PBE gives GaIn2O6Y (R3, #146) a unit cell volume (hexagonal axes) of 381.0 Å³, a number of formula units Z of 3 and a volume per atom of 12.70 Å³.
r²SCAN+U gives Ba7SrTi8O24 (I4mm) a unit cell volume of 1026 Å³ and a number of formula units Z of 2.
SevenNet-0 (machine-learned potential) predicts that AlFe2Mn4Pb (I4/mmm, #139) has a unit cell volume (Z = 2) of 215.6 Å³.
PBEsol gives ScAsSSe3 (P1) a unit cell volume (Z = 1) of 149.3 Å³.
optB88-vdW gives Mo2Se8TaV (P-6m2, #187) a unit cell volume (Z = 1) of 263.9 Å³.
r2SCAN predicts that MgAg7 (R-3m) has a unit cell volume (hexagonal axes) of 421.0 Å³ and a number of atoms in the cell of 24.
PBE gives ScInO3 (R3c) a unit cell volume (hexagonal axes, Z = 6) of 380.1 Å³.
r2SCAN gives NTaTi3 (Pm-3m, #221) a unit cell volume of 72.13 Å³, a number of atoms in the cell of 5 and a volume per atom of 14.43 Å³.
HSE06 gives AgAl2CuTe4 (I-4, #82) a unit cell volume (Z = 2) of 467.2 Å³.
r2SCAN gives GaSbTeO6 (P312) a unit cell volume of 137.6 Å³ and a number of formula units Z of 1.
HSEsol predicts that SrH2 (P63/mmc) has a unit cell volume (6 atoms) of 80.10 Å³.
r²SCAN+U predicts that Al5CrH6O12 (Cm, #8) has a unit cell volume (48 atoms) of 392.6 Å³ and a volume per atom of 8.180 Å³.
BEEF-vdW gives In2SnGeGa2Te6 (Amm2) a unit cell volume of 745.7 Å³, a number of formula units Z of 2 and a volume per atom of 31.07 Å³.
PBEsol gives As3Ga7N3Sb (Imm2, #44) a unit cell volume of 500.0 Å³, a number of formula units Z of 2 and a volume per atom of 17.86 Å³.
PET-OMat-S+D3(BJ) (machine-learned potential) gives GaNbC2 (P63mc) a unit cell volume of 108.1 Å³ and a number of formula units Z of 2.
r2SCAN gives O2Sr (C2/c, #15) a unit cell volume of 179.8 Å³, a number of formula units Z of 4 and a volume per atom of 14.99 Å³.
r2SCAN predicts that Ca2OSe (Pmmm, #47) has a unit cell volume (32 atoms) of 655.4 Å³.
r²SCAN+rVV10 gives Bi2S5Sn (C2/m, #12) a unit cell volume of 780.8 Å³, a number of formula units Z of 4 and a volume per atom of 24.40 Å³.
OFR2 gives CuSi2 (P4/mmm, #123) a unit cell volume (Z = 1) of 41.66 Å³ and a volume per atom of 13.89 Å³.
r2SCAN gives PtAgF6 (P-31c) a unit cell volume (16 atoms) of 215.8 Å³.
r²SCAN+rVV10 predicts that Ga5Ge3Te4 (Pmn21) has a unit cell volume (24 atoms) of 658.1 Å³ and a volume per atom of 27.42 Å³.
TM gives C3Nb2Si3W4 (P3m1, #156) a unit cell volume (Z = 1) of 153.7 Å³ and a volume per atom of 12.81 Å³.
HSE06+D3 predicts that F6Hg3S2Si (P-3m1, #164) has a unit cell volume (12 atoms) of 216.9 Å³.
revTPSS gives BaGaOSr2 (P4/mmm, #123) a unit cell volume of 141.9 Å³ and a number of atoms in the cell of 5.
r2SCAN predicts that OPU (P4/nmm, #129) has a unit cell volume of 91.79 Å³, a number of atoms in the cell of 6 and a volume per atom of 15.30 Å³.
r2SCAN gives cubic CTi2 a unit cell volume of 640.8 Å³ and a number of atoms in the cell of 48.
r2SCAN predicts that GeHfSi2W2 (Amm2, #38) has a unit cell volume of 185.4 Å³ and a number of atoms in the cell of 12.
r²SCAN+D4 predicts that CuSbTe2Ti (P-3m1, #164) has a unit cell volume (10 atoms) of 250.3 Å³.
r2SCAN gives B2Cd3O6 (C2/m, #12) a unit cell volume of 267.3 Å³, a number of formula units Z of 2 and a volume per atom of 12.15 Å³.
r2SCAN gives HfRh3 (R-3m) a unit cell volume (hexagonal axes) of 180.1 Å³, a number of formula units Z of 3 and a volume per atom of 15.01 Å³.
BLYP gives 2H-AlN a unit cell volume (4 atoms) of 43.81 Å³ and a volume per atom of 10.95 Å³.
PBEsol gives Al7Mo (P2/m, #10) a unit cell volume (8 atoms) of 125.4 Å³.